{"compound": "Y₂Cu₃ZnGa₄", "space_group": "P-4m2", "method": "DFT (r2SCAN)", "mean Bader basin volume (Y) [Å³]": 16.0, "mean Bader basin volume (Cu) [Å³]": 16.7, "mean Bader basin volume (Zn) [Å³]": 16.2, "mean Bader basin volume (Ga) [Å³]": 18.0}
{"compound": "ZnGa₄Al₅", "space_group": "Pmmm", "method": "DFT (r2SCAN)", "mean Bader basin volume (Zn) [Å³]": 17.0, "mean Bader basin volume (Ga) [Å³]": 18.8, "mean Bader basin volume (Al) [Å³]": 14.1}